[hybrid DFT (HSE06)] LiAgBiAsO6 (space group R3, rhombohedral) (remark: doubtful: the cell and its end members may not have kept one structure): mixing energy relative to Ag2BiAsO6 and Li2BiAsO6 in the C2 structure = 12.31 meV per atom